First-principles data

Ge1 O6 Se2 [P2_1/c], temperature: 600 K by DFT (r2SCAN) → lattice thermal conductivity within one 100 nm grain (a) 5.0 W/(m K), lattice thermal conductivity within one 100 nm grain (b) 2.4 W/(m K), lattice thermal conductivity within one 100 nm grain (c) 3.8 W/(m K)
O6 Pt1 Sc1 Ta1 [P4_2nm], temperature: 600 K by DFT (r2SCAN) → lattice thermal conductivity within one 100 nm grain (a) 4.8 W/(m K), lattice thermal conductivity within one 100 nm grain (b) 4.8 W/(m K), lattice thermal conductivity within one 100 nm grain (c) 4.3 W/(m K)
cotunnite-type CaH2 [Pnma], at 300 K by DFT (r2SCAN) → lattice thermal conductivity within one 100 nm grain (a) 9.3 W/(m K), lattice thermal conductivity within one 100 nm grain (b) 11 W/(m K), lattice thermal conductivity within one 100 nm grain (c) 9.0 W/(m K)
Ru3 Sn2 Ta2 [R3m], temperature: 300 K by DFT (r2SCAN) → lattice thermal conductivity within one 100 nm grain (a) 6.3 W/(m K), lattice thermal conductivity within one 100 nm grain (b) 6.3 W/(m K), lattice thermal conductivity within one 100 nm grain (c) 6.1 W/(m K)
Rb1 S2 Sc1 [R-3m], temperature: 300 K by DFT (r2SCAN) → lattice thermal conductivity within one 100 nm grain (a) 3.9 W/(m K), lattice thermal conductivity within one 100 nm grain (b) 3.9 W/(m K), lattice thermal conductivity within one 100 nm grain (c) 1.9 W/(m K)
Cu1 Mg1 Se4 Zn2 [I-42m], temperature: 300 K by DFT (r2SCAN) (remark: metallic, and in good metals electrons carry most of the heat; the lattice part leaves out scattering by electrons, so may be too high) → lattice thermal conductivity within one 100 nm grain (a) 4.7 W/(m K), lattice thermal conductivity within one 100 nm grain (b) 4.7 W/(m K), lattice thermal conductivity within one 100 nm grain (c) 4.4 W/(m K)
Cu2 Mg1 Se4 Si1 [I-42m], temperature: 600 K by DFT (r2SCAN) → lattice thermal conductivity within one 100 nm grain (a) 1.4 W/(m K), lattice thermal conductivity within one 100 nm grain (b) 1.4 W/(m K), lattice thermal conductivity within one 100 nm grain (c) 1.1 W/(m K)
Co1 Mg1 O4 Pd1 [Imma], temperature: 600 K by r2SCAN+U → lattice thermal conductivity within one 100 nm grain (a) 6.2 W/(m K), lattice thermal conductivity within one 100 nm grain (b) 8.3 W/(m K), lattice thermal conductivity within one 100 nm grain (c) 5.2 W/(m K)
La2MgPtO6 [P21/c], at 600 K by DFT (r2SCAN) → lattice thermal conductivity within one 100 nm grain (a) 2.2 W/(m K), lattice thermal conductivity within one 100 nm grain (b) 2.0 W/(m K), lattice thermal conductivity within one 100 nm grain (c) 2.2 W/(m K)
IrP2 [P21/c], at 300 K by DFT (r2SCAN) → lattice thermal conductivity within one 100 nm grain (a) 14 W/(m K), lattice thermal conductivity within one 100 nm grain (b) 18 W/(m K), lattice thermal conductivity within one 100 nm grain (c) 17 W/(m K)
B2 Ba1 O6 Zr1 [R-3c], temperature: 300 K by DFT (r2SCAN) → lattice thermal conductivity within one 100 nm grain (a) 2.0 W/(m K), lattice thermal conductivity within one 100 nm grain (b) 2.0 W/(m K), lattice thermal conductivity within one 100 nm grain (c) 1.2 W/(m K)
Li6CuB4O10 [P-1], at 600 K by DFT (r2SCAN) → lattice thermal conductivity within one 100 nm grain (a) 1.8 W/(m K), lattice thermal conductivity within one 100 nm grain (b) 2.0 W/(m K), lattice thermal conductivity within one 100 nm grain (c) 2.2 W/(m K)
Al1 As1 Te1 [Pca2_1], temperature: 300 K by DFT (r2SCAN) → lattice thermal conductivity within one 100 nm grain (a) 3.8 W/(m K), lattice thermal conductivity within one 100 nm grain (b) 3.0 W/(m K), lattice thermal conductivity within one 100 nm grain (c) 4.1 W/(m K)
Zn3BeS4 [I-42m], at 600 K by DFT (r2SCAN) → lattice thermal conductivity within one 100 nm grain (a) 4.0 W/(m K), lattice thermal conductivity within one 100 nm grain (b) 4.0 W/(m K), lattice thermal conductivity within one 100 nm grain (c) 3.7 W/(m K)
Cu1 F6 Mg1 Rh1 [P4_2nm], temperature: 300 K by DFT (r2SCAN) → lattice thermal conductivity within one 100 nm grain (a) 2.6 W/(m K), lattice thermal conductivity within one 100 nm grain (b) 2.6 W/(m K), lattice thermal conductivity within one 100 nm grain (c) 2.4 W/(m K)
Cu2 Mg1 S1 Se3 Si1 [Cm], temperature: 600 K by DFT (r2SCAN) → lattice thermal conductivity within one 100 nm grain (a) 1.5 W/(m K), lattice thermal conductivity within one 100 nm grain (b) 1.3 W/(m K), lattice thermal conductivity within one 100 nm grain (c) 1.3 W/(m K)
Co2FeSnO6 [R3], at 600 K by r2SCAN+U → lattice thermal conductivity within one 100 nm grain (a) 4.2 W/(m K), lattice thermal conductivity within one 100 nm grain (b) 4.2 W/(m K), lattice thermal conductivity within one 100 nm grain (c) 4.6 W/(m K)
Cs2 Na1 P2 Sc1 [Ibam], temperature: 600 K by r2SCAN+rVV10 → lattice thermal conductivity within one 100 nm grain (a) 0.75 W/(m K), lattice thermal conductivity within one 100 nm grain (b) 0.40 W/(m K), lattice thermal conductivity within one 100 nm grain (c) 1.2 W/(m K)
Bi1 Mg3 Sb1 [P2_1/m], temperature: 300 K by r2SCAN+rVV10 → lattice thermal conductivity within one 100 nm grain (a) 0.87 W/(m K), lattice thermal conductivity within one 100 nm grain (b) 2.2 W/(m K), lattice thermal conductivity within one 100 nm grain (c) 1.1 W/(m K)
C1 Cu1 F1 K1 O3 [Pmc2_1], temperature: 300 K by DFT (r2SCAN) → lattice thermal conductivity within one 100 nm grain (a) 2.1 W/(m K), lattice thermal conductivity within one 100 nm grain (b) 0.98 W/(m K), lattice thermal conductivity within one 100 nm grain (c) 1.5 W/(m K)
As2 Fe1 [Pnnm], temperature: 300 K by DFT (r2SCAN) → lattice thermal conductivity within one 100 nm grain (a) 22 W/(m K), lattice thermal conductivity within one 100 nm grain (b) 20 W/(m K), lattice thermal conductivity within one 100 nm grain (c) 26 W/(m K)
Cu2 O3 [R-3c], temperature: 600 K by DFT (r2SCAN) → lattice thermal conductivity within one 100 nm grain (a) 8.0 W/(m K), lattice thermal conductivity within one 100 nm grain (b) 8.0 W/(m K), lattice thermal conductivity within one 100 nm grain (c) 8.7 W/(m K)
Al1 Te2 Y1 [Pm], temperature: 300 K by r2SCAN+rVV10 → lattice thermal conductivity within one 100 nm grain (a) 3.5 W/(m K), lattice thermal conductivity within one 100 nm grain (b) 3.4 W/(m K), lattice thermal conductivity within one 100 nm grain (c) 2.2 W/(m K)
Cu1 Gd2 O4 [Cmce], temperature: 600 K by DFT (r2SCAN) → lattice thermal conductivity within one 100 nm grain (a) 2.1 W/(m K), lattice thermal conductivity within one 100 nm grain (b) 3.2 W/(m K), lattice thermal conductivity within one 100 nm grain (c) 3.6 W/(m K)